Simulation summary

According to GGA-PBEsol, tetragonal Ni2FeAlC (space group P4/mmm, no. 123) has a unit cell volume (5 atoms) of 51.31 Å³.
According to r²SCAN+rVV10, MgZnBe2S4 (space group I-4) has a unit cell volume of 277.3 Å³ and a number of formula units Z of 2.
At the r²SCAN level, cubic RhZrLiGe (space group F-43m, no. 216) shows a volume of the conventional unit cell (16 atoms) of 240.9 Å³ and a volume per atom of 15.05 Å³.
At the r²SCAN level, hexagonal ZrLiTe2 (space group P6_3/mmc, no. 194) shows a volume of the conventional unit cell of 201.8 Å³ and a number of atoms in the cell of 8.
According to r²SCAN, tetragonal InPd2Lu2 (space group P4/mbm, no. 127) has a conventional cell volume (Z = 2) of 207.9 Å³.
At the r²SCAN level, rhombohedral Mn2LiSi2Te6 (space group R3, no. 146) shows a cell volume V (hexagonal axes) of 907.5 Å³ and a number of atoms in the cell of 33.
At the GGA-PBEsol level, hexagonal Cu3PAs (space group P-6m2, no. 187) shows a unit cell volume (5 atoms) of 83.91 Å³.
At the DFT-LDA level, tetragonal Zn2ScSb (space group I4/mmm, no. 139) shows a volume of the conventional unit cell (Z = 2) of 143.0 Å³.